[r²SCAN+rVV10 with HSE06 band edges] Cu (001) bonded to CaWO4 (001): n-SBH = 0.986 eV
[vdW-DF-cx] MoReSe4 [P-6m2]: magnetic moment = 0.07 Bohr magnetons per atom
[r²SCAN] AlGa3Ta2 [C2/m, monoclinic]: elastic stiffness constant C44 = 51.5 GPa, elastic stiffness constant C55 = 47.5 GPa, elastic stiffness constant C66 = 89.4 GPa, elastic stiffness constant C15 = -6.4 GPa, elastic stiffness constant C25 = -1.4 GPa, elastic stiffness constant C35 = 10.0 GPa
[r²SCAN] YPt2Al5 [Immm]: hyperbolic spectral bandwidth Δ(ħω) = 0.00 eV, mean interband ε″ (800–2500 nm) = 27
[r²SCAN+rVV10] Y2BaSe4 [Pnma, orthorhombic], T = 300 K: percentage ratio of third-order to harmonic forces under classical thermal sampling = 18, four-phonon percentage of the total scattering rate of heat-carrying phonons = 7, 100 × κ_C/(κ_P + κ_C) = 8
[r²SCAN with HSE06 band edges] SrNb2O6 [P21/c], F on O's site, site 4e at 0.25 0.14 0.37 (remark: further charges may be stable): ZPL energy for hole capture by the 0 charge state = 4.08 eV, Franck–Condon shift for hole capture at charge 0 = 0.54 eV, average phonon energy ⟨ħω⟩ for hole trapping at a defect of charge 0 = 80 meV, lower bound to the Huang-Rhys S factor for hole capture at a centre in charge state 0 = 6.7, classical nonradiative hole-trapping barrier (defect charge 0 before capture) = 5.80 eV, PL peak position for radiative hole capture by the 0 charge state = 3.54 eV
[r²SCAN+rVV10] C4HF3N2O [P21/c, monoclinic]: CBM effective mass = 4.00 m₀
[r²SCAN] IrNi6Ca3B2 [R-3m, rhombohedral]: EFG V_zz (Ni) = -2.04 ×10²¹ V/m², asymmetry parameter η of the Ni EFG tensor = 0.39, Ni NQCC (absolute value) = 7.99 MHz, Ni NQR frequency ν_NQR (highest line) = 4.09 MHz, asymmetry parameter η of the B EFG tensor = 0.00